Crystal & Symmetry & Case & Functional & Result \\
\hline
titanium sulfide TiS & P-6m2 & - & r²SCAN & compression modulus 149 GPa \\
Rb2TcI4Cl2 & C2/m & - & r2SCAN+rVV10 & CBM effective mass 7.20 m0 \\
Ca-Zn compound CaZn11 & I4_1/amd & - & r²SCAN & mean on-site interatomic force constant (IFC) for Ca 59 N/m; mean on-site interatomic force constant (IFC) for Zn 84 N/m \\
K3AcU2Te6 & C2/m & - & r2SCAN+rVV10 & mh* (∥ a) 5.7 m0; hole effective mass along the b axis 6.0 m0 \\
C2H14Mn2N2O10P2 & P1 & - & r2SCAN+U+rVV10 shifted to the HSE06 gap & refractive index n for 589 nm light polarised normal to (001) 1.62; principal refractive index at 589 nm (35° from b) 1.62; 589 nm refractive index along an indicatrix axis inclined at 40° to a 1.64 \\
Ba2VBr6 & P21/c & - & r2SCAN+U+rVV10 & hole effective mass along the b axis 41 m0 \\
hafnium tin sulfide Hf4SnS8 & R-3m & - & r²SCAN & nearest-neighbour Hf–S distance 2.54 Å; nearest-neighbour Sn–S distance 2.84 Å \\
Cs2AgBiCl6 double perovskite & Fm-3m & -1.6% biaxial strain in the (001) plane & r²SCAN & ΔE vs. the undeformed cell 2.745 meV per atom; average in-plane normal stress (+ tensile, − compressive) -0.921 GPa \\